Calculated properties

FrNa2Li2CuP2 (No. 12) by DFT (PBEsol) → unit cell volume (Z = 2) 385.4 Å³
Pt2Rh3Au4 (No. 42) by DFT (PBEsol) → unit cell volume 554.7 Å³, number of formula units Z 4
Hf2NiAs (No. 11) by MACE-MPA-0 (machine-learned potential) → unit cell volume 137.1 Å³, number of formula units Z 2
Bi2InTe2Se2Cl (No. 8) by r2SCAN meta-GGA (remark: doubtful: it relaxed to a cell whose proportions differ from the given one's by over 8%) → unit cell volume 497.4 Å³, number of formula units Z 2, volume per atom 31.09 Å³
Zr2CrAg (No. 123) by MACE-MPA-0 (machine-learned potential) (remark: doubtful: it relaxed to a cell whose proportions differ from the given one's by over 8%) → unit cell volume (Z = 1) 75.30 Å³
ScZn2SbO6 (No. 146) by r2SCAN meta-GGA → unit cell volume (hexagonal axes, 30 atoms) 332.6 Å³
In2Al4As5P (P3m1) by WC → unit cell volume 289.3 Å³, number of atoms in the cell 12, volume per atom 24.11 Å³
BaAl2HfO6 (No. 123) by PET-OMat-S (machine-learned potential) → unit cell volume 107.1 Å³, number of atoms in the cell 10, volume per atom 10.71 Å³
Hf2TiNi2 (Immm) by PET-OMat-S (machine-learned potential) → unit cell volume 166.0 Å³, number of atoms in the cell 10
SrCoAl6 (No. 123) by DFT-LDA → unit cell volume 145.5 Å³, number of atoms in the cell 8
Sr2TaNbO7 (No. 38) by DFT (PBEsol) → unit cell volume (44 atoms) 611.4 Å³
Li2TaSbO6 (No. 146) by DFT (PBEsol) → unit cell volume (hexagonal axes) 317.6 Å³, number of formula units Z 3, volume per atom 10.59 Å³
Ba3Y2Cu2PtO10 (C2/m) by HSE06 hybrid DFT → unit cell volume 515.5 Å³, number of formula units Z 2
LaPtGe2 (No. 63) by mBEEF → unit cell volume (Z = 4) 330.3 Å³, volume per atom 20.64 Å³
Al2PAs (No. 156) by r2SCAN meta-GGA → unit cell volume 260.3 Å³, number of formula units Z 3, volume per atom 21.69 Å³
Ir2Cu2Pd (No. 12) by OFR2 → unit cell volume (Z = 2) 133.1 Å³, volume per atom 13.31 Å³
Hg3S2Te (P3m1) by DFT (PBE) → unit cell volume (Z = 1) 180.2 Å³, volume per atom 30.03 Å³
Sn2SiC (R3m) by r2SCAN meta-GGA → unit cell volume (hexagonal axes) 256.5 Å³, number of atoms in the cell 12, volume per atom 21.38 Å³
Sc2Ir5InB2 (P4/mbm) by r2SCAN meta-GGA → unit cell volume 280.8 Å³, number of formula units Z 2, volume per atom 14.04 Å³
changchengite (BiIrS) by r²SCAN+rVV10 → unit cell volume (12 atoms) 233.9 Å³
Ni2PdSnO5 (No. 4) by r²SCAN+U+rVV10 → unit cell volume 409.7 Å³, number of formula units Z 4
Ni4BiAs3P4 (No. 1) by PET-OMat-S (machine-learned potential) → unit cell volume 188.8 Å³, number of atoms in the cell 12, volume per atom 15.73 Å³
GeRe2O6 (No. 162) by r2SCAN meta-GGA → unit cell volume 88.47 Å³, number of atoms in the cell 9
Au2CuAgIn4Te8 (No. 38) by N12 → unit cell volume 1035 Å³, number of formula units Z 2
Al3VO6 (No. 12) by r²SCAN+U → unit cell volume 394.4 Å³, number of atoms in the cell 40
NaCl-type LuN by rev-vdW-DF2 → unit cell volume 105.4 Å³, number of formula units Z 4
Ti4CoNi5Sn4 (No. 121) by DFT (PBEsol) → unit cell volume 423.9 Å³, number of atoms in the cell 28, volume per atom 15.14 Å³
Sc2TcZn (No. 225) by r2SCAN meta-GGA → unit cell volume 278.7 Å³, number of atoms in the cell 16
Cu2InAlS4 (No. 82) by PET-OMat-S (machine-learned potential) → unit cell volume 322.4 Å³, number of formula units Z 2
Ta2W (No. 63) by PET-OMat-S (machine-learned potential) → unit cell volume 209.7 Å³, number of formula units Z 4
La4Cu3Si3I (No. 187) by r2SCAN meta-GGA → unit cell volume (11 atoms) 265.2 Å³, volume per atom 24.11 Å³
Tl2Ba(CO3)2 (No. 166) by r2SCAN meta-GGA → unit cell volume (hexagonal axes, 33 atoms) 566.9 Å³